Simulation summary

r2SCAN+rVV10 run on Sr2HgP2 (I4/mmm) finished: total magnetic moment = 0.00 μB/formula unit
r2SCAN meta-GGA run on NaCu2Ta4O12 (Immm) (remark: the magnetic order is undecided) finished: magnetic moment = 1.00 μB/formula unit
DFT-LDA run on Y5MoWS12 (C2) (remark: doubtful: a missing or small moment may come from starting with too little spin, or none) finished: magnetic moment = 0.47 μB/formula unit
r2SCAN meta-GGA run on Sn3Te4 (C2/m) finished: magnetic moment per formula unit = 0.00 μB